First-principles data

Formula & Symmetry & Functional & Formation energy [eV per atom] \\
\hline
YLF (LiYF4) & - & revPBE & -3.6 \\
cubic Tl2Zn2Mo3O12 & P213 & r²SCAN & -1.9 \\